HSE12 gives 1T-PdSe2 a calculated band gap of 0.00 eV. In experiments on PdSe2 (orthorhombic, Pbca), the band gap is 0.4 eV (polycrystal, thermal gap, p-type).
r²SCAN+rVV10 predicts that Ni(111)/Hf3Al3C5(0001) has a work of separation per unit area of 3.78 J/m^2, a shortest interatomic distance across the interface of 2.32 Å and a work function difference (film minus the substrate) of 1.60 eV.
r²SCAN shifted to the HSE06 gap predicts that MgTiIrIn (space group F-43m) has a coefficient of direct absorption for 589 nm light of 45 per μm and a theoretical maximum power conversion efficiency of a 0.5 μm thick solar cell from direct absorption of 20.3 %.
r2SCAN predicts that MgNiAs (space group Pnma) has a Vzz at the Mg nucleus of -0.52 ×10²¹ V/m², an EFG asymmetry parameter η at the Mg site of 0.42, a Mg NQCC (absolute value) of 2.48 MHz, a highest pure quadrupole resonance frequency of magnesium of 0.720 MHz, a Vzz at the Ni nucleus of 3.24 ×10²¹ V/m² and an EFG asymmetry parameter η at the Ni site of 0.09.
r²SCAN+rVV10 gives Pr7AlBr12 (space group R-3) a formation energy of -1.80 eV/atom.
r²SCAN+rVV10 predicts that VSCl (space group Cc) has a compression modulus of 35 GPa.
r2SCAN gives Sr6Zn2In (space group Immm) a maximum ρλ over the transport axes of 45.8 ×10⁻¹⁶ Ω m² and a spin polarization of the current of 14 %.
r²SCAN+rVV10 gives Pd2N2F3 (space group C2/m) an average net Bader charge per Pd atom of 1.02 e, an average net Bader charge per N atom of -0.06 e and an average net Bader charge per F atom of -0.64 e.
HSE06 predicts that Cu2SnI4 (space group C2/m) has a calculated minimum direct band gap of 2.89 eV, a calculated SOC-corrected band gap of 2.37 eV and a calculated lowest direct bandgap including spin-orbit interaction of 2.70 eV.
r2SCAN gives Sr2CaNpN4 (space group Fmm2) a maximum spin moment within an atomic sphere of 1.05 Bohr magnetons.
r2SCAN predicts that Sc3Pd2Al9 (space group Immm) has a calculated band gap of 0.00 eV.
r2SCAN gives Zr6Sn2P (space group P-62m) a maximum ρλ over the transport axes of 87.9 ×10⁻¹⁶ Ω m².
r2SCAN gives the Cu4Ge (121) surface (space group I4/m) (outermost layer Cu4Ge, subsurface Cu4Ge) an isotropic part of the surface stress tensor (positive for tension) of 3.1 N/m.
r2SCAN predicts that MgTi2O2(PO4)2 (space group P21/c) has an average atomic basin volume of magnesium from Bader analysis of 4.6 Å^3, an average atomic basin volume of titanium from Bader analysis of 7.1 Å^3, an average atomic basin volume of phosphorus from Bader analysis of 2.7 Å^3 and an average atomic basin volume of oxygen from Bader analysis of 14.9 Å^3.
r2SCAN predicts that Ag2MgSiSe3S (space group Cm) has a F_vib(50 K) of 32 meV/atom, a F_vib(100 K) of 26 meV/atom, a F_vib(200 K) of 2 meV/atom, a F_vib(298 K) of -31 meV/atom, a F_vib(600 K) of -177 meV/atom and a F_vib(1000 K) of -429 meV/atom.
r²SCAN shifted to the HSE06 gap predicts that Zr3N4 (space group R-3m) has a long-wavelength refractive index of 2.96, a high-frequency dielectric constant of 8.79, an index of refraction n for 589 nm light of 3.24, a birefringence Δn at long wavelengths of 0.245, a Δn at 589 nm of 0.338 and a threshold energy for direct absorption of 1 per micrometer of 2.21 eV. As measured, Zr3N4 (phase not stated) has a refractive index of 3.2.